{"compound": "Ba2SnTiO6", "space_group": "Pmm2, No. 25", "method": "SevenNet-l3i5+D3(BJ) (machine-learned potential)", "conventional cell volume [Å³]": 137.4, "number of formula units Z": 1, "volume per atom [Å³]": 13.74}
{"compound": "rutile NiF2", "space_group": "P42/mnm", "method": "r2SCAN", "cell volume V (6 atoms) [Å³]": 66.07}
{"compound": "Co3Ni5", "space_group": "P2/m, No. 10", "method": "r2SCAN", "volume of the conventional unit cell (Z = 1) [Å³]": 84.72}
{"compound": "Sc3InAlN5", "space_group": "R3m, No. 160", "method": "PBE", "unit-cell volume (hexagonal axes) [Å³]": 336.9, "number of formula units Z": 3}
{"compound": "CdHg2S3", "space_group": "P1, No. 1", "method": "HSE06+D3(BJ)", "unit cell volume (12 atoms) [Å³]": 263.5}
{"compound": "TaNi", "space_group": "P21/m", "method": "HSE06", "cell volume V [Å³]": 56.25, "number of atoms in the cell": 4}
{"compound": "BaSr3Se3Te", "space_group": "Immm, No. 71", "method": "PET-OMAD-S (machine-learned potential)", "cell volume V [Å³]": 528.2, "number of atoms in the cell": 16, "volume per atom [Å³]": 33.01}
{"compound": "AlSnSbO6", "space_group": "P312, No. 149", "method": "HSE06", "unit-cell volume (Z = 1) [Å³]": 95.40, "volume per atom [Å³]": 10.60}
{"compound": "ZrAl4C4", "space_group": "P-3m1", "method": "r2SCAN", "cell volume V (Z = 1) [Å³]": 106.3}
{"compound": "SnPbS2", "space_group": "P4/mmm, No. 123", "method": "LDA", "unit cell volume (4 atoms) [Å³]": 95.36}
{"compound": "Sn(PO4)F", "space_group": "Pnma", "method": "r2SCAN+rVV10", "volume of the conventional unit cell [Å³]": 350.3, "number of atoms in the cell": 28}
{"compound": "BaFeCoP2", "space_group": "I-4m2, No. 119", "method": "rMS-RPBEl", "unit cell volume (10 atoms) [Å³]": 176.8}